First-principles data

With r²SCAN, we obtain for IrSc<sub>5</sub> in No. 12 a min. optical phonon freq. at Γ (imag. as negative) of 97.44 cm⁻¹.
With r²SCAN, we obtain for TaTe4 in P4/mcc (+0.8% uniaxial strain along [001]) a min. optical phonon freq. at Γ (imag. as negative) of 40.04 cm⁻¹.
With r²SCAN+rVV10, we obtain for PbP2Te4 in R-3m a min. optical phonon freq. at Γ (imag. as negative) of -46.81 cm⁻¹.
Calculations on Be2CdZnSe2S2 in C2 with r²SCAN yield a min. optical phonon freq. at Γ (imag. as negative) of 90.33 cm⁻¹, an average high-frequency dielectric constant of 5.678 and a n<sub>avg</sub> (long-wavelength limit, mean over directions) of 2.383.
With GGA-PBEsol, we obtain for RhLi<sub>3</sub>O<sub>4</sub> in No. 65 (remark: not the ground state) a min. optical phonon freq. at Γ (imag. as negative) of 130.0 cm⁻¹.
Calculations on Mg<sub>3</sub>BeSTe<sub>3</sub> in No. 160 with HSE yield a min. optical phonon freq. at Γ (imag. as negative) of 64.57 cm⁻¹.
With r²SCAN, we obtain for Sr<sub>2</sub>N<sub>2</sub>Cl in No. 15 a min. optical phonon freq. at Γ (imag. as negative) of 82.67 cm⁻¹.
With GGA-PBEsol, we obtain for MgY2B6 in P6/mmm a min. optical phonon freq. at Γ (imag. as negative) of 187.9 cm⁻¹, a phonon resistivity ρ<sub>ph</sub> perpendicular to c at T = 300 K of 58.12 micro-ohm cm, a phonon resistivity ρ<sub>ph</sub> parallel to c at T = 300 K of 20.57 micro-ohm cm, an EPC constant λ of 0.620 and an electron mean free path at 300 K of 5.196 nm.
With GGA-PBEsol, we obtain for Ag<sub>2</sub>BaGe<sub>3</sub> in No. 191 a min. optical phonon freq. at Γ (imag. as negative) of -34.69 cm⁻¹.
With MACE-MPA-0 (machine-learned potential), we obtain for B20 MnSi in P213 a min. optical phonon freq. at Γ (imag. as negative) of 172.9 cm⁻¹.
Calculations on Al<sub>4</sub>ZnP<sub>4</sub>S in No. 160 (on the lattice of ZnGa4P4S) with GGA-PBEsol yield a min. optical phonon freq. at Γ (imag. as negative) of 59.53 cm⁻¹.
With BEEF-vdW, we obtain for AgNb<sub>2</sub> in No. 140 a min. optical phonon freq. at Γ (imag. as negative) of 36.96 cm⁻¹.